Computed values

RPA+ on HSE06's orbitals predicts that Ca migration by the vacancy mechanism in ZnO (wurtzite, on Zn's site, paired with a vacancy of Zn, charge -2) (remark: this method missed its lab check) has a migration barrier (within the (0 0 1) plane) of 1.29 eV.

r2SCAN+rVV10 with HSE06 band edges gives a vacant P site in Al4(P2S6)3 (space group C2) (site 4c at 0.19 0.19 0.17) (remark: further charges may be stable) a zero phonon line (hole capture at charge 0) of 1.70 eV, a relaxation energy (hole capture at charge 0) of 0.87 eV, a mean phonon energy (hole capture at charge 0) of 26 meV, a lower bound on the Huang Rhys factor (hole capture at charge 0) of 33.5, a classical barrier to nonradiative capture (hole capture at charge 0) of 0.20 eV and an emission peak if radiative (hole capture at charge 0) of 0.83 eV.

r²SCAN gives SrPd6Al4 (space group P-6m2) a shear modulus of 50.5 GPa, a Young's modulus of 134 GPa, a Poisson ratio of 0.32, a density of 7.59 g/cm³, a hydrostatic bulk modulus of 127 GPa and a universal anisotropy index of 0.17.

r2SCAN + spin-orbit coupling gives CB electrons in DyCuSn (space group P63mc) (remark: The undoped crystal's own electrons and holes change the coefficient by 10 μV/K or more up to 10²¹ per cm³ at 300 K, up to 10²¹ at 600 K and up to 10²¹ at 900 K, and the second set's often at heavier doping and lower temperature too. Those values hang on the overlap, and on giving electrons and holes the same relaxation time. r2SCAN can close a real gap. In the DFT code and without spin-orbit coupling, HSE06 gives these bands no gap) a Seebeck coefficient at 300 K (doping 1e+18 per cm³) of -13 μV/K, a Seebeck coefficient at 300 K (doping 1e+19 per cm³) of -13 μV/K, a Seebeck coefficient at 300 K (doping 1e+20 per cm³) of -14 μV/K and a Seebeck coefficient at 300 K (doping 1e+21 per cm³) of -13 μV/K.

r²SCAN predicts that SrF (space group Fddd) has a states at the Fermi level of 0.28 per eV per atom.

r²SCAN gives CoPtPdNi5 (space group P4/mmm) (+1% uniaxial strain along [110]) a computed band gap of 0.00 eV.

r2SCAN+U shifted to the HSE06 gap predicts that ZnCoMnF6 (space group P-31c) has an onset of direct absorption at 1 per μm of 5.57 eV, a computed onset above band gap of 1.15 eV, an onset of direct absorption at 10 per μm of 7.43 eV, a direct absorption at 589 nm of 0.00 per μm and an efficiency of an ideal solar cell 0.5 μm thick by direct absorption of 0.0 %.

r²SCAN gives Ir6Ge (space group P4/mmm) a volume of 15.0 Å³/atom.

r2SCAN+rVV10 gives the 237Np Mössbauer spectrum of Rb2KNpSe4 (space group P2/m) an isomer shift against NpAl2 (Np) of -10 mm/s.

r2SCAN+SOC gives W2Ti2S7Se (space group P3m1) (+3% biaxial strain in the (0001) plane, other dimensions held) a computed band gap of 0.00 eV.

r2SCAN with HSE06 band edges gives Y-site Zr in SrY2S4 (space group Pnma) (site 4c at 0.08 0.25 0.9, in the growth that favours it most) (remark: further charges may be stable) a formation energy with Fermi level in mid gap of -0.59 eV.

LDA+U+SOC predicts that CaAg2Zn2 (space group I4/mmm) has a computed band gap of 0.00 eV.

HSE gives KCuCrF6 (space group P21/c) a computed band gap of 4.11 eV.

BEEF-vdW gives ScGe2 (space group Cmcm) (remark: doubtful: it includes the strain energy of another functional's geometry) a formation energy of -0.52 eV/atom.

r²SCAN predicts that Ba4Bi3CuO12 (space group Im-3m) has a net magnetic moment of 0.03 μB/atom.

r2SCAN+rVV10 with HSE06 band edges predicts that vanadium-site Ni in V2O5 (space group C2/m) (in equilibrium with the phases into which the crystal would decompose) (remark: further charges may be stable) has a formation energy with Fermi level in mid gap of 2.96 eV.

PBEsol+DMFT predicts that Hf2Ta3NbC6 (space group P-1) has a largest lasting moment of a d shell in the paramagnet of 0.067 μB and a largest instantaneous moment of a d shell of 1.657 μB.

HSE06+D3(BJ) predicts that InGaS3 (space group Cmc21) (-1% uniaxial strain along [100]) has a volume of 21.4 Å³/atom.

As measured, Sm (R-3m) has a longitudinal speed of sound of 2.875 km/s (293 K), a transverse speed of sound of 1.64 km/s and a Debye temperature of 145 K (293 K, calorimetric). r²SCAN predicts that hcp Sm has a bulk over shear modulus of 1.63, a longitudinal sound speed of 2.97 km/s, a transverse sound speed of 1.73 km/s, a mean sound speed of 1.92 km/s, a Debye temperature of 175 K and a minimum lattice thermal conductivity of 0.34 W/(m K).

r2SCAN+rVV10 gives Ag3ZrNbS5 (space group P3) a net magnetic moment of 0.00 μB/atom.

r2SCAN+U predicts that CoCrO4 (space group Cmcm) has a formation energy of -1.59 eV/atom.

r2SCAN + spin-orbit coupling gives p-type transport in Ba4AgAuO6 (space group Cmcm) a Seebeck coefficient at 600 K (doping 1e+18 per cm³) of 648 μV/K, a Seebeck coefficient at 600 K (doping 1e+19 per cm³) of 450 μV/K, a Seebeck coefficient at 600 K (doping 1e+20 per cm³) of 257 μV/K and a Seebeck coefficient at 600 K (doping 1e+21 per cm³) of 91 μV/K.

r2SCAN + spin-orbit coupling predicts that RbMg(NH)(NH2) (space group Pnma) has a valence spin splitting of 0.00 meV, a valence spin splitting coefficient α of 0.00 eV Å, a conduction spin splitting of 0.00 meV and a conduction spin splitting coefficient α of 0.00 eV Å.

r²SCAN predicts that the neutral He interstitial in TaPd5Al (space group P4/mmm) (28-atom cell, from the pure elements) has a formation energy of 2.09 eV.